KTa10Nb4S4 (space group P4/mmm, No. 123) was studied in r²SCAN, where its cell volume V equals 370.3 Å³ and its number of atoms in the cell equals 19.
Within rVV10, AlBSb2 (space group P-6m2, No. 187) is found to have a cell volume V (4 atoms) of 119.4 Å³.
Sc6GeTe5 (space group C2/m, No. 12) was studied in r²SCAN, where its cell volume V (24 atoms) equals 598.3 Å³.
Within MACE-MPA-0 (machine-learned potential), Hf8Ru2CoRh (space group I4/mmm) is found to have a cell volume V of 443.7 Å³ and a number of formula units Z of 2.
Within HSE, BaBiO2Br (space group Cmcm) is found to have a cell volume V of 470.4 Å³, a number of atoms in the cell of 20 and a volume per atom of 23.52 Å³.
Within GGA-PBE, Ga7P3Sb4 (space group Imm2) is found to have a cell volume V (28 atoms) of 722.7 Å³.
CaIn2PbI3Br3 (space group P1, No. 1) was studied in r2SCAN+SOC, where its cell volume V equals 408.1 Å³ and its number of formula units Z equals 1.
Cu3Al4 (space group Ia-3d, No. 230) was studied in r²SCAN, where its cell volume V equals 1576 Å³ and its number of atoms in the cell equals 112.